With r²SCAN, we obtain for NiSc3Si3 (space group #12) a number of electrons in occupied 3d states per Sc atom of 1.9, a scandium 3d band centre (filled states only, Fermi level at zero) of -1.95 eV, a number of electrons in occupied 3d states per Ni atom of 8.9, a nickel 3d band centre (filled states only, Fermi level at zero) of -2.36 eV, a number of electrons in occupied 3p states per Si atom of 3.2 and a silicon 3p band centre (filled states only, Fermi level at zero) of -3.20 eV.
With r2SCAN+rVV10, we obtain for NbMnTe4 (space group #10) a number of electrons in occupied 3d states per Mn atom of 5.5, a manganese 3d band centre (filled states only, Fermi level at zero) of -3.41 eV, a number of electrons in occupied 4d states per Nb atom of 4.2, a niobium 4d band centre (filled states only, Fermi level at zero) of -2.61 eV, a number of electrons in occupied 5s states per Te atom of 1.8 and a tellurium 5s band centre (filled states only, Fermi level at zero) of -11.25 eV.
Calculations on CaGeSi (space group #12) with r²SCAN yield a number of electrons in occupied 4s states per Ge atom of 1.5, a germanium 4s band centre (filled states only, Fermi level at zero) of -9.08 eV, a number of electrons in occupied 4p states per Ge atom of 3.2, a germanium 4p band centre (filled states only, Fermi level at zero) of -3.35 eV, a number of electrons in occupied 3p states per Si atom of 3.1 and a silicon 3p band centre (filled states only, Fermi level at zero) of -3.42 eV.
With r2SCAN+rVV10, we obtain for Bi2Sc2Sr2As (space group #139) a number of electrons in occupied 4s states per As atom of 1.6, an arsenic 4s band centre (filled states only, Fermi level at zero) of -11.88 eV, a number of electrons in occupied 4p states per As atom of 4.3 and an arsenic 4p band centre (filled states only, Fermi level at zero) of -3.86 eV.